- AgBi₃O₆ [P2/m]: DFT (PBEsol) conduction-band effective mass 4.15 m0
- Tl2Ag2HfSe4 [C2/m]: r2SCAN+rVV10 conduction-band effective mass 0.35 m0
- LiVF₄ [P2₁/c]: r2SCAN+U conduction-band effective mass 33.00 m0
- Tl₂HfI₆ [R3̄]: r2SCAN+rVV10 conduction-band effective mass 1.90 m0
- GeTiO₃ [Amm2]: DFT (PBEsol) conduction-band effective mass 1.10 m0
- GeSb₂Te₄ (GST124) [R3m]: r2SCAN+rVV10 conduction-band effective mass 0.31 m0
- RbNaLi₆Si₂O₈ [C2/m]: DFT (r2SCAN) conduction-band effective mass 0.55 m0
- rock-salt potassium chloride, at the lattice parameters of TlCl: WC conduction-band effective mass 0.45 m0 [observed: unstrained KCl (Fm-3m): electron mass 0.92 m_e (polaron, cyclotron resonance)]
- Ag₆Ga₄Al₂Se₉S₃ [P1]: DFT (PBEsol) conduction-band effective mass 0.10 m0
- Eu(HF₂)₂ [Fddd]: DFT (r2SCAN) conduction-band effective mass 0.55 m0
- Pb₂SeTe, two-dimensional crystal: rev-vdW-DF2 conduction-band effective mass 0.15 m0
- Ca₂GeSe₃ [P3̄m1]: DFT (PBEsol) conduction-band effective mass 0.23 m0
- TlInBr2Cl [P1]: DFT (r2SCAN) conduction-band effective mass 0.41 m0
- CH₄N₂Se [P4̄2₁m], (001) plane strained biaxially by +2%: rVV10 (remark: doubtful) conduction-band effective mass 1.75 m0
- MgCdZnO₃ [P3m1]: LDA (VWN) conduction-band effective mass 0.16 m0
- AcCr₃(BO₃)₄ [R32]: r2SCAN+U conduction-band effective mass 5.40 m0
- LuSnSbTe4 [R3m]: optB88-vdW conduction-band effective mass 0.20 m0
- In2SeS2 [I41md]: r2SCAN+rVV10 conduction-band effective mass 0.28 m0
- CsKTiSeS2 [C2/m]: r2SCAN+rVV10 conduction-band effective mass 4.50 m0
- KAu3SeS [P3m1]: r2SCAN+rVV10 conduction-band effective mass 0.44 m0
- BaBi₂Sc₂Se₇ [R32]: DFT (r2SCAN) conduction-band effective mass 1.96 m0
- Hf₂ZrS₄Se₂ [P3̄m1]: r2SCAN+D3(BJ) conduction-band effective mass 0.48 m0
- C14H8S2 [P21/c], at 8 GPa: MGGAC conduction-band effective mass 1.22 m0
- RbLiMnCl₄ [P2₁/m]: r2SCAN+U+rVV10 conduction-band effective mass 5.90 m0